## antiperovskite InSc3N
linear response in r2SCAN results
λ_e-ph: 0.17